Computed values

| formula | space group | functional | remark | highest-frequency Γ mode without LO–TO splitting [1/cm] |
|---|---|---|---|---|
| Co1 Pd7 | I4/mmm | DFT (PBEsol) | without LO-TO splitting | 231 |